First-principles data

At the HSE06 + spin-orbit coupling level, n-type carriers in Al4SrSb2O12 in I4/m shows a highest power factor over relaxation time (300 K) of 2.7 ×10¹⁰ W/(m K² s), a highest power factor over relaxation time (600 K) of 7.3 ×10¹⁰ W/(m K² s) and a highest power factor over relaxation time (900 K) of 13 ×10¹⁰ W/(m K² s). At the r2SCAN + spin-orbit coupling level, hole-type charge carriers in ordered Ge0.75Si0.25O2 in P3221 (remark: The holes are so heavy that they may hop rather than move in bands, which the calculation assumes) shows a highest power factor over relaxation time (300 K) of 9.2 ×10¹⁰ W/(m K² s), a highest power factor over relaxation time (600 K) of 11 ×10¹⁰ W/(m K² s) and a highest power factor over relaxation time (900 K) of 12 ×10¹⁰ W/(m K² s). At the HSE06 + spin-orbit coupling level, hole-type charge carriers in Hg2Ag2BaO4 in P4/nbm shows a highest power factor over relaxation time (300 K) of 5.6 ×10¹⁰ W/(m K² s), a highest power factor over relaxation time (600 K) of 16 ×10¹⁰ W/(m K² s) and a highest power factor over relaxation time (900 K) of 28 ×10¹⁰ W/(m K² s). According to r2SCAN + spin-orbit coupling, hole-type charge carriers in MoCu2Te4 in I-42m (remark: The undoped crystal's own electrons and holes change the coefficient by 10 μV/K or more up to 10¹⁹ per cm³ at 600 K and up to 10²⁰ at 900 K, and the second set's often at heavier doping and lower temperature too. Those values hang on the gap, and on giving electrons and holes the same relaxation time. r2SCAN usually makes a gap too narrow. HSE06 gives these bands a gap of 0.71 eV) has a highest power factor over relaxation time (300 K) of 6.6 ×10¹⁰ W/(m K² s), a highest power factor over relaxation time (600 K) of 20 ×10¹⁰ W/(m K² s) and a highest power factor over relaxation time (900 K) of 36 ×10¹⁰ W/(m K² s). At the r2SCAN + spin-orbit coupling level, hole-type charge carriers in luzonite-type In0.25Ga0.75P in P-43m shows a highest power factor over relaxation time (with a coefficient of at least 100 microvolt per K, 300 K) of 15 ×10¹⁰ W/(m K² s). According to HSE06 + spin-orbit coupling, electrons in Zn2SnGeP4 in I-4 has a highest power factor over relaxation time (300 K) of 23 ×10¹⁰ W/(m K² s), a highest power factor over relaxation time (600 K) of 73 ×10¹⁰ W/(m K² s) and a highest power factor over relaxation time (900 K) of 120 ×10¹⁰ W/(m K² s). At the r2SCAN + spin-orbit coupling level, hole-type charge carriers in Sc2Cu2Sr3O5S2 in I4/mmm shows a highest power factor over relaxation time (300 K) of 9.6 ×10¹⁰ W/(m K² s), a highest power factor over relaxation time (600 K) of 18 ×10¹⁰ W/(m K² s) and a highest power factor over relaxation time (900 K) of 25 ×10¹⁰ W/(m K² s). According to HSE06 + spin-orbit coupling, n-type carriers in Ti2PbO6 in C2/m has a highest power factor over relaxation time (300 K) of 7.0 ×10¹⁰ W/(m K² s), a highest power factor over relaxation time (600 K) of 20 ×10¹⁰ W/(m K² s) and a highest power factor over relaxation time (900 K) of 34 ×10¹⁰ W/(m K² s). According to HSE06 + spin-orbit coupling, hole-type charge carriers in 6H-SiC in P63mc has a highest power factor over relaxation time (300 K) of 12 ×10¹⁰ W/(m K² s). At the r2SCAN + spin-orbit coupling level, n-type carriers in Ta2Sr3O8 in R-3m shows a highest power factor over relaxation time (300 K) of 2.8 ×10¹⁰ W/(m K² s), a highest power factor over relaxation time (600 K) of 7.7 ×10¹⁰ W/(m K² s) and a highest power factor over relaxation time (900 K) of 14 ×10¹⁰ W/(m K² s). At the r2SCAN + spin-orbit coupling level, n-type carriers in Ag(C4H4N2)(NO2) in C2/c shows a highest power factor over relaxation time (300 K) of 5.8 ×10¹⁰ W/(m K² s), a highest power factor over relaxation time (600 K) of 14 ×10¹⁰ W/(m K² s) and a highest power factor over relaxation time (900 K) of 18 ×10¹⁰ W/(m K² s). According to r2SCAN + spin-orbit coupling, hole-type charge carriers in Sc4YLa3O12 in Pm has a highest power factor over relaxation time (300 K) of 15 ×10¹⁰ W/(m K² s) and a highest power factor over relaxation time (600 K) of 19 ×10¹⁰ W/(m K² s). According to HSE06 + spin-orbit coupling, holes in Ba4P2O in Cmce has a highest power factor over relaxation time (300 K) of 13 ×10¹⁰ W/(m K² s). According to HSE06 + spin-orbit coupling, hole-type charge carriers in BeSe in P42/mnm has a highest power factor over relaxation time (300 K) of 6.0 ×10¹⁰ W/(m K² s), a highest power factor over relaxation time (600 K) of 20 ×10¹⁰ W/(m K² s) and a highest power factor over relaxation time (900 K) of 42 ×10¹⁰ W/(m K² s). At the HSE06 + spin-orbit coupling level, n-type carriers in HfOS in P213 shows a highest power factor over relaxation time (300 K) of 15 ×10¹⁰ W/(m K² s), a highest power factor over relaxation time (600 K) of 38 ×10¹⁰ W/(m K² s) and a highest power factor over relaxation time (900 K) of 58 ×10¹⁰ W/(m K² s). At the HSE06 + spin-orbit coupling level, hole-type charge carriers in LaAlB2O6 in R-3 shows a highest power factor over relaxation time (300 K) of 33 ×10¹⁰ W/(m K² s), a highest power factor over relaxation time (600 K) of 33 ×10¹⁰ W/(m K² s) and a highest power factor over relaxation time (900 K) of 29 ×10¹⁰ W/(m K² s). At the r2SCAN + spin-orbit coupling level, hole-type charge carriers in half-Heusler BiIrHf (remark: The undoped crystal's own electrons and holes change the coefficient by 10 μV/K or more up to 10¹⁹ per cm³ at 300 K, up to 10²⁰ at 600 K and up to 10²⁰ at 900 K, and the second set's often at heavier doping and lower temperature too. Those values, of which some even have their sign reversed, hang on the gap, and on giving electrons and holes the same relaxation time. HSE06 gives these bands no gap) shows a highest power factor over relaxation time (300 K) of 6.6 ×10¹⁰ W/(m K² s), a highest power factor over relaxation time (600 K) of 25 ×10¹⁰ W/(m K² s) and a highest power factor over relaxation time (900 K) of 51 ×10¹⁰ W/(m K² s). According to r2SCAN + spin-orbit coupling, holes in Ba2GaSnAs in P21/m (remark: The undoped crystal's own electrons and holes change the coefficient by 10 μV/K or more up to 10¹⁹ per cm³ at 300 K, up to 10²⁰ at 600 K and up to 10²⁰ at 900 K, and the second set's often at heavier doping and lower temperature too. Those values hang on the gap, and on giving electrons and holes the same relaxation time. r2SCAN usually makes a gap too narrow. HSE06 gives these bands a gap of 0.22 eV) has a highest power factor over relaxation time (with a coefficient of at least 100 microvolt per K, 300 K) of 4.1 ×10¹⁰ W/(m K² s). According to r2SCAN + spin-orbit coupling, hole-type charge carriers in In4HgAs4Se in R3m (remark: The undoped crystal's own electrons and holes change the coefficient by 10 μV/K or more up to 10¹⁹ per cm³ at 300 K, up to 10¹⁹ at 600 K and up to 10²⁰ at 900 K, and the second set's often at heavier doping and lower temperature too. Those values, of which some even have their sign reversed, hang on the gap, and on giving electrons and holes the same relaxation time. r2SCAN can close a real gap) has a highest power factor over relaxation time (with a coefficient of at least 100 microvolt per K, 600 K) of 18 ×10¹⁰ W/(m K² s). At the HSE06 + spin-orbit coupling level, holes in rhombohedral Bi in R-3m shows a highest power factor over relaxation time (300 K) of 53 ×10¹⁰ W/(m K² s), a highest power factor over relaxation time (600 K) of 140 ×10¹⁰ W/(m K² s) and a highest power factor over relaxation time (900 K) of 210 ×10¹⁰ W/(m K² s). At the HSE06 + spin-orbit coupling level, n-type carriers in CaSr2AsN in Imma shows a highest power factor over relaxation time (with a coefficient of at least 100 microvolt per K, 600 K) of 5.4 ×10¹⁰ W/(m K² s) and a highest power factor over relaxation time (with a coefficient of at least 100 microvolt per K, 900 K) of 12 ×10¹⁰ W/(m K² s). According to HSE06 + spin-orbit coupling, n-type carriers in PdCs2I2Br4 in I4/mmm has a highest power factor over relaxation time (with a coefficient of at least 100 microvolt per K, 300 K) of 12 ×10¹⁰ W/(m K² s). At the r2SCAN + spin-orbit coupling level, hole-type charge carriers in Bi2Mg2Ca in P-3m1 (remark: The undoped crystal's own electrons and holes change the coefficient by 10 μV/K or more up to 10¹⁸ per cm³ at 600 K and up to 10¹⁹ at 900 K, and the second set's often at heavier doping and lower temperature too. Those values hang on the gap, and on giving electrons and holes the same relaxation time. r2SCAN usually makes a gap too narrow. HSE06 gives these bands a gap of 0.51 eV) shows a highest power factor over relaxation time (300 K) of 3.2 ×10¹⁰ W/(m K² s), a highest power factor over relaxation time (600 K) of 9.9 ×10¹⁰ W/(m K² s) and a highest power factor over relaxation time (900 K) of 18 ×10¹⁰ W/(m K² s). At the r2SCAN + spin-orbit coupling level, electrons in Sr2Ca2BiSbO in I4mm (remark: The undoped crystal's own electrons and holes change the coefficient by 10 μV/K or more up to 10¹⁸ per cm³ at 900 K, and the second set's often at heavier doping and lower temperature too. Those values hang on the gap, and on giving electrons and holes the same relaxation time. r2SCAN usually makes a gap too narrow. HSE06 gives these bands a gap of 0.90 eV) shows a highest power factor over relaxation time (with a coefficient of at least 100 microvolt per K, 900 K) of 13 ×10¹⁰ W/(m K² s).